{"formula": "Cr1 Pt8", "sg": "#139", "xc": "r²SCAN+SOC", "orbital moment of Cr for c-axis magnetisation [Bohr magnetons]": 0.158, "local orbital moment on Cr for spin quantisation along the a axis [Bohr magnetons]": 0.135}
{"formula": "a-Sn₀.₆₉In₀.₂₄Al₀.₀₇O₁.₈₄₅", "xc": "r²SCAN+rVV10", "remark": "a learned potential made the glass", "ε∞": 4.24, "total static dielectric constant": 14.1}